DFT results

Ba2MgAs2 (Ibam) by r2SCAN+rVV10 -> elastic constant (C44) 15.1 GPa, elastic constant (C55) 20.7 GPa, elastic constant (C66) 17.8 GPa